Task: estimate the r²SCAN+rVV10 result for Fe2TeSe [P4mm].
Answer: energy above hull (E$_{hull}$) 0.0 meV per atom, cohesive energy 4.01 eV per atom, ρ 5.80 g/cm^3 and SOC-corrected formation energy -0.240 eV per atom

Task: estimate the r²SCAN+rVV10 result for Ag1 Sr1 Te2 [I4/mmm].
Answer: Ag 4d PDOS at E$_{F}$ (states/eV/Ag atom) 0.001, Sr 4d PDOS at E$_{F}$ (states/eV/Sr atom) 0.045, Te 5s PDOS at E$_{F}$ (states/eV/Te atom) 0.011 and Te 5p PDOS at E$_{F}$ (states/eV/Te atom) 0.18

Q: What does r²SCAN give for Cu1 Ge2 Ni9 [P4/mmm]?
A: The Cu atomic magnetic moment μ(Cu) is 0.04 μ_B.

Q: What does r²SCAN with HSE06 band edges give for oxygen at the arsenic position (O$_{As}$) in As3 La1 Zn3 [Pnma] (Wyckoff position 4c at (0.41, 0.25, 0.38), growth conditions giving the defect its lowest formation energy)?
A: The formation energy (E$_{F}$ = E$_{g}$/2) is 1.78 eV.

Task: estimate the r²SCAN result for Ga2 Pt1 Sc1 [Cmcm].
Answer: absolute value of eQV_zz/h at the gallium nucleus 12.9 MHz and highest pure quadrupole resonance frequency of gallium 6.48 MHz

Q: What does HSE give for Rb2Se2 [P-62m]?
A: The electronic contribution to the dielectric constant is 3.24, the optical refractive index is 1.80, the birefringence is 0.278, the reflectance R (hν < E$_{g}$) is 0.082 and the electronic polarizability volume is 15.6 Å³ per formula unit.

Q: What does r²SCAN give for B2 Hf1 Rh5 Y2 [P4/mbm]?
A: The reflectivity for light of wavelength 450 nm is 41 %, the reflectivity for light of wavelength 550 nm is 45 %, the reflectivity for light of wavelength 633 nm is 48 % and the reflectivity for light of wavelength 650 nm is 49 %.

Q: What does r²SCAN+rVV10 give for C$_{12}$H$_{17}$N$_{3}$O$_{2}$S [P$\bar{1}$]?
A: The energy above hull (E$_{hull}$) is 190 meV per atom, the cohesive energy is 4.61 eV per atom and the ρ is 1.40 g/cm^3.

Task: estimate the HSE result for double perovskite Sr$_{2}$LaBiO$_{6}$.
Answer: theoretical bandgap 3.49 eV

Task: estimate the HSE result for orthorhombic perovskite LaGaO$_{3}$ (wavelength: 589).
Answer: HSE06 refractive index at 589 nm 2.05 and double refraction at 589 nm calculated from HSE06 hybrid-functional bands 0.025

Task: estimate the G₀W₀@r²SCAN (with r²SCAN's spin-orbit coupling added) result for Se1 Te4 Zn5 [P3m1].
Answer: theoretical lowest direct G₀W₀ quasiparticle gap including SOC 1.50 eV and theoretical energy of the minimum direct gap above E$_{g}$ in G₀W₀ with SO coupling 0.00 eV

Task: estimate the PET-OMat-S (machine-learned potential) result for Mn4 Nb5 Rh1 [P4/mmm].
Answer: bulk modulus B 205 GPa

Q: What does r²SCAN+rVV10 give for Na3HoCl6 [P21/c]?
A: The elastic constant C$_{44}$ is 11.4 GPa, the elastic constant C$_{55}$ is 9.3 GPa, the elastic constant C$_{66}$ is 15.7 GPa, the elastic constant C$_{15}$ is -1.1 GPa, the elastic constant C$_{25}$ is 0.0 GPa and the elastic constant C$_{35}$ is 3.6 GPa.

Task: estimate the r²SCAN result for Sn1 Zr1 [Pnma].
Answer: mean Bader charge on zirconium atoms 1.25 e and mean Bader charge on tin atoms -1.25 e

Task: estimate the r²SCAN result for VW [Cmmm].
Answer: principal EFG component V$_{zz}$ at the V site -1.69 ×10²¹ V/m², asymmetry parameter η of the V EFG tensor 0.54, absolute value of eQV_zz/h at the vanadium nucleus 2.13 MHz, highest pure quadrupole resonance frequency of vanadium 0.442 MHz, principal EFG component V$_{zz}$ at the W site 10.5 ×10²¹ V/m² and asymmetry parameter η of the W EFG tensor 0.73

Q: What does r²SCAN+rVV10 give for C13H14Cl2CoN2 [Imm2]?
A: The CBM effective mass is 27.00 m_0.

Q: What does r²SCAN give for CaHf2Ni9 [R-3m]?
A: The saturation magnetization is 0.11 T and the Fermi-level spin polarization is -51 %.

Task: estimate the r²SCAN+rVV10 result for Bi2 Ga1 La1 [P6/mmm].
Answer: plasma energy 3.29 eV, r.m.s. Fermi speed 6.59 ×10⁵ m/s, ρλ 33.3 ×10⁻¹⁶ Ω m², ω$_{p}$,min 2.58 eV, maximum Drude plasma frequency 4.38 eV and ρλ along the most favorable axis 19.7 ×10⁻¹⁶ Ω m²

Task: estimate the r²SCAN result for Ge2 In1 Mg1 Y1 [P3m1].
Answer: volume per atom 23.4 Å^3/atom

Task: estimate the G0W0+BSE result for O2 Si1 [C2] (-2.4% equibiaxial strain in (010)).
Answer: binding energy E$_{bind}$ of the lowest momentum-direct exciton 1.306 eV and index of refraction n at a wavelength of 589 nm accounting for electron-hole attraction 1.481
In the lab, unstrained O2 Si1 (amorphous) shows a refractive index of 1.46 (glass). In the lab, unstrained O2 Si1 (α-quartz, P3121) shows an exciton binding energy of 0.6 eV (single crystal, approximate, absorption edge minus first exciton peak).

Task: estimate the r²SCAN result for SrAu4Si [Cmcm].
Answer: interband part of Im ε(ω) at a photon energy of 0.5 eV 79, interband part of Im ε(ω) at a photon energy of 0.75 eV 66, interband part of Im ε(ω) at a photon energy of 1 eV 50, interband part of Im ε(ω) at a photon energy of 1.25 eV 43, interband part of Im ε(ω) at a photon energy of 1.5 eV 30 and interband part of Im ε(ω) at a photon energy of 2 eV 14

Q: What does r²SCAN+rVV10 give for Ge4 S3 Se1 [P$\bar{1}$] (at a temperature of 300 K)?
A: The upper cut-off frequency enclosing 50% of the integrated spectral thermal conductivity κ(ω) is 48 cm⁻¹ and the upper cut-off frequency enclosing 90% of the integrated spectral thermal conductivity κ(ω) is 103 cm⁻¹.

Task: estimate the r²SCAN+rVV10 with HSE06 band edges result for a P$\bar{6}$m2 ZrTe(10$\bar{1}$0) contact to Ibam SiS$_{2}$(010) (remark: this method failed a lab check: a barrier's change between two metals on one substrate).
Answer: n-type barrier height 1.41 eV and p-type barrier height 2.46 eV

Task: estimate the GGA-PBEsol result for La2Cu2SO3 [R-3m] (remark: doubtful: the cell and its end members may not have kept one structure).
Answer: mixing energy relative to LaCuO$_{2}$ and LaCuS$_{2}$ in the R$\bar{3}$m structure 298.3 meV per atom

Task: estimate the r²SCAN+rVV10 result for Ca2BN [C2/m].
Answer: elastic constant C$_{11}$ 57.1 GPa, elastic constant C$_{12}$ 16.2 GPa, elastic constant C$_{13}$ 23.5 GPa, elastic constant C$_{22}$ 98.0 GPa, elastic constant C$_{23}$ 15.0 GPa and elastic constant C$_{33}$ 178 GPa

Task: estimate the r²SCAN result for Sr2IrGa6 [P-3m1].
Answer: σ$_{abs}$/V for a small spherical nanoparticle in water at λ = 400–700 nm 18 μm²/μm³ and σ$_{abs}$/V for a small spherical nanoparticle in water at λ = 700–1350 nm 3.4 μm²/μm³

Task: estimate the r²SCAN result for Ag1 Au2 In1 Mg2 Y3 [Amm2].
Answer: theoretical bandgap 0.00 eV

Task: estimate the r²SCAN result for a random substitutional alloy of Mn$_{0.25}$Sc$_{0.75}$CoSi [Pnma].
Answer: mean absolute spin magnetic moment within Mn atomic spheres 3.69 μ_B, mean absolute spin magnetic moment within Sc atomic spheres 0.06 μ_B and mean absolute spin magnetic moment within Co atomic spheres 0.42 μ_B

Task: estimate the r²SCAN+rVV10 shifted to the HSE06 gap result for K3CrPu2Se6 [C2/m].
Answer: refractive index at 589 nm nearly parallel to a* 2.51, index of refraction at 589 nm for light polarized 6° from the c-axis 2.37 and b-axis refractive index at 589 nm 2.88

Q: What does r²SCAN give for Sb1 Sr8 Ti1 [P4/nmm] (wavelength: 555, thickness: 10)?
A: The color coordinate a* is -5, the yellowness (b*) is 18, the chroma √(a*² + b*²) is 19, the solar-weighted absorptance of a planar surface is 41 %, the luminous transmittance in daylight (10 nm film) is 60 % and the width of the energy window where the principal components of Re ε differ in sign is 0.00 eV.

Task: estimate the isotropic Eliashberg theory in r²SCAN result for C5 N3 Nb4 Ti4 [R$\bar{3}$m] (spin-orbit: if heavy).
Answer: isotropic Eliashberg T$_{c}$ 9.6 K

Task: estimate the HSE result for interstitial H in o'-P2O5 [Pnma].
Answer: (1+/1-) charge transition level above the VBM 4.46 eV and (1+/1-) charge transition level below the CBM 2.98 eV